Calculated properties

* B1 germanium carbide: PET-OMat-S (machine-learned potential) unit cell volume 84.07 Å³, number of atoms in the cell 8, volume per atom 10.51 Å³
* orthorhombic CaPt5Si2 in Immm: r²SCAN cell volume 264.8 Å³, number of atoms in the cell 16, volume per atom 16.55 Å³
* CsO4Br in I41/amd: MACE-MPA-0 (machine-learned potential) unit cell volume (24 atoms) 523.1 Å³
* Sr(OH)2 in Pnma: GGA-PBEsol unit cell volume (Z = 4) 225.4 Å³, volume per atom 11.27 Å³
* monoclinic HfZrTa4Nb6N12 in Cm: SevenNet-l3i5 (machine-learned potential) cell volume (48 atoms) 529.6 Å³, volume per atom 11.03 Å³
* caesium silver bismuth bromide double perovskite: rVV10 unit cell volume (Z = 4) 1472 Å³
* monoclinic ordered Si0.75Ge0.25O2 in C2/m: GGA-PBEsol cell volume V (24 atoms) 196.5 Å³
* tetragonal Ir3CuAl4 in P4/mmm: GGA-PBEsol cell volume V 105.8 Å³, number of atoms in the cell 8, volume per atom 13.23 Å³
* arsenolite (arsenious oxide): r²SCAN volume of the conventional unit cell 1412 Å³, number of atoms in the cell 80
* hexagonal dihafnium sulfide in P6_3/mmc: MACE-MPA-0 (machine-learned potential) unit cell volume 117.6 Å³, number of formula units Z 2
* orthorhombic Sc2InAlN4 in Cmmm: DFT-LDA volume of the unit cell (16 atoms) 168.8 Å³
* tetragonal AgCu2SbTe4 in I-42m: r²SCAN unit cell volume (Z = 2) 472.8 Å³
* Sr3YRuO6 in R-3c: r²SCAN volume of the unit cell (hexagonal axes, 66 atoms) 943.8 Å³
* trigonal Tl2MnPt3S6 in P-3m1: r²SCAN unit cell volume 262.7 Å³, number of atoms in the cell 12
* La5SbTe4 in I4/mmm: r²SCAN+rVV10 volume of the conventional unit cell 678.6 Å³, number of atoms in the cell 20
* trigonal Ga4Cr2O9 in P-3c1: r²SCAN+U cell volume V (Z = 2) 290.4 Å³, volume per atom 9.680 Å³